Calculated properties

CrAu5 in Cmmm, -2.4% axial strain in the [010] direction by DFT (PBEsol) -> longest Au bond length in the first coordination shell 2.927 Å, mean strain normal to the load axis 1.132 %